According to LDA, MgZn3Se4 (magnesium zinc selenide) (R3m) has a unit cell volume (hexagonal axes) of 546.3 Å³ and a number of formula units Z of 3. According to LDA, Zn2InSc3O8 (zinc indium scandium oxide) (R-3m) has a cell volume V (hexagonal axes, Z = 3) of 490.1 Å³ and a volume per atom of 11.67 Å³. According to r2SCAN, Ru2Te (ruthenium telluride) (P6_3/mmc) has a volume of the conventional unit cell of 106.2 Å³, a number of formula units Z of 2 and a volume per atom of 17.69 Å³. At the PBE level, intermetallic MnCuIn4 (I422) (remark: not the ground state) shows a conventional cell volume of 247.1 Å³ and a number of atoms in the cell of 12. According to r2SCAN+SOC, B19 CdAu (Pmma) has a unit cell volume of 74.61 Å³, a number of formula units Z of 2 and a volume per atom of 18.65 Å³. At the PBEsol level, L12 Pd3Pt (Pm-3m) shows a conventional cell volume of 58.60 Å³ and a number of atoms in the cell of 4. According to PET-OMAD-S+D3(BJ) (machine-learned potential), kesterite-type CZTSe has a unit cell volume of 349.7 Å³ and a number of formula units Z of 2. According to r2SCAN+rVV10, Ga2GeSe (I-42d) has a conventional cell volume (Z = 4) of 375.2 Å³ and a volume per atom of 23.45 Å³.